Computed values

Task: estimate the GGA-PBEsol result for orthorhombic antiperovskite Ca₃NAs.
Answer: unit-cell volume 417.0 Å³ and number of formula units Z 4

Q: What does r²SCAN give for Sr₃ZnIn (Cmcm, #63)?
A: The cell volume is 727.4 Å³ and the number of atoms in the cell is 20.